Simulation summary

formula, space group, theory, result
WRu6Al5, Cmmm, DFT (r2SCAN), principal EFG component Vzz at the W site -1.38 ×10²¹ V/m²; EFG asymmetry parameter η at the W site 0.47
CsCdAsO4, P21/m, hybrid DFT (HSE06), calculated Eg^dir 4.43 eV; calculated Eg (with SOC) 4.38 eV